Calculated properties

Calculations on the point defect Zn_Cu in stannite ZnCu2GeSe4 (I-42m) (at the chemical potential limit most favorable to the defect) with r²SCAN with HSE06 band edges yield a formation energy in the +1 charge state with the Fermi level at the valence band maximum of -0.07 eV and a formation energy in the 0 charge state with the Fermi level at the valence band maximum of 0.73 eV.
With r²SCAN with HSE06 band edges, we obtain for the point defect Pm_Cd in Rb2CdSe2O6 (R-3m) (at the chemical potential limit most favorable to the defect) a formation energy in the +1 charge state with the Fermi level at the valence band maximum of -2.10 eV and a formation energy in the -1 charge state with the Fermi level at the valence band maximum of 6.55 eV.